DFT results

crystal	space group	theory	remark	formation energy [eV atom⁻¹]
TaRuRh2	P4/mmm	HSE	-	-0.64
NiPt3Ge	Pnma	r²SCAN	-	-0.25
V3Si2C2N3	No. 160	N12	doubtful: it includes the strain energy of another functional's geometry	-0.45
La2Mn4Al3GaC2	I4mm	GGA-PBEsol	-	-0.34